Simulation summary

Mo3Ir5 [No. 38] | r2SCAN meta-GGA | mean atoms-in-molecules (AIM) charge on Mo 0.96 e | mean atoms-in-molecules (AIM) charge on Ir -0.57 e